Calculated properties

Within r²SCAN+rVV10 with HSE06 band edges, the BiOCl(001)/NaCl(100) interface is found to have a valence band lineup (BiOCl measured from NaCl) of -0.166 eV and a conduction band lineup (BiOCl measured from NaCl) of -3.49 eV.
the AlAs(110)/cubic HfO2(110) interface was studied in r²SCAN+rVV10 with HSE06 band edges, where its valence band lineup (AlAs measured from HfO2) equals 3.18 eV and its conduction band lineup (AlAs measured from HfO2) equals -0.270 eV.